We ran G0W0@r2SCAN on half-Heusler CoTiAs (start: r²SCAN) and found that its lowest direct Eg^QP (G0W0 from r2SCAN) is 2.22 eV and its difference between the direct and fundamental band gaps (G0W0 from r2SCAN) is 0.61 eV.